{"formula": "CaLaAg2", "sg": "P4/mmm", "xc": "r2SCAN", "energy above the convex hull [meV atom⁻¹]": 28, "cohesive energy [eV/atom]": 3.21, "density of states at the Fermi level [per eV per atom]": 0.83, "Sommerfeld constant without mass enhancement [mJ/(mol K²)]": 7.80, "mass density [g/cm3]": 6.23}
{"formula": "monoclinic Ti4Ge3Si", "sg": "#11", "xc": "r2SCAN, harmonic", "high-to-low edge ratio of the lowest-lying vibrational band gap at the r2SCAN level (1 if no gap opens)": 1.13, "r2SCAN ZPE [meV atom⁻¹]": 43.0, "r2SCAN phonon entropy Sph(298 K) [J/(mol K)]": 203.2}